Calculated properties

We ran r2SCAN on Ba$_3$MgGe$_2$ [Ibam] and found that its average QTAIM charge of Ba is 1.09 e, its average QTAIM charge of Mg is 1.40 e and its average QTAIM charge of Ge is -2.34 e.